- RhAl4Ge (I4_1/amd), (110) surface, slab thickness = 8.4 Å: DFT (PBEsol) theoretical band gap 0.00 eV
- Cs8SI3Cl3 (R-3m): r2SCAN+rVV10 energy above hull 71 meV/atom, cohesive energy 3.02 eV/atom, density 3.39 g/cm³, formation energy with spin-orbit coupling -1.837 eV/atom
- YScRuO6 (P-31c): r2SCAN meta-GGA mean spins with what they induce (Ru) 1.98 μB
- Sr4Pt2Zn3 (C2/m): r2SCAN meta-GGA formation energy -0.54 eV per atom
- Ti4MnPd3 (P4/mmm): r2SCAN meta-GGA volume 14.9 Å³ per atom
- BSO4F (P3): HSE06 hybrid DFT theoretical least direct gap 9.05 eV
- Cs2K2CdAsP (R-3m), R-3m atomic arrangement with 100% mixed pairs: PET-OMAD-S (machine-learned potential) volume 40.5 Å³ per atom
- Ga5As3S3 (Pmm2): r2SCAN meta-GGA elastic constant (C11) 123 GPa, elastic constant (C12) 11.0 GPa, elastic constant (C13) 32.7 GPa, elastic constant (C22) 114 GPa, elastic constant (C23) 31.3 GPa, elastic constant (C33) 77.3 GPa
- La2Ir4CuGa3 (P-4m2): r2SCAN meta-GGA theoretical band gap with spin-orbit coupling 0.00 eV
- Nb5VRu6 (Immm): r2SCAN meta-GGA plasma frequency 3.92 eV, rms Fermi velocity 3.88 ×10⁵ m/s, resistivity times mean free path 13.9 ×10⁻¹⁶ Ω m², lowest plasma frequency 3.33 eV, highest plasma frequency 4.68 eV, resistivity times mean free path along best axis 9.97 ×10⁻¹⁶ Ω m²
- film of Mg2Ge (111) on InSiTe3 (0001): r2SCAN+rVV10 work of separation 0.44 J/m², shortest distance across 2.89 Å, interface dipole -1.22 eV
- GaSiTe (R-3m): r2SCAN+rVV10 magnetic moment 0.00 μB per atom
- BaBiTe2F (P4/nmm): r2SCAN+rVV10 mean Bader charge (Ba) 1.57 e, mean Bader charge (Bi) 0.81 e, mean Bader charge (Te) -0.76 e, mean Bader charge (F) -0.86 e
- Sc2IrNi2Pt (C2/c), +3.38% shear strain between [001] and [010]: HISS density of states within about 0.4 eV of the Fermi level 0.546 states/eV per atom, energy relative to the unstrained cell 4.085 meV/atom, shear stress 2.550 GPa
- Ni2NbO5 (P-1): r2SCAN+U volume 10.6 Å³ per atom
- TaSn2Se6 (C2/m): HSE06+D3(BJ) (remark: doubtful: it includes the strain energy of another functional's geometry) formation energy -0.53 eV per atom